## Ag1 Ba2 O4 Y1 (P4/mmm)
GGA-PBEsol results
unit cell volume: 157.5 Å³
number of atoms in the cell: 8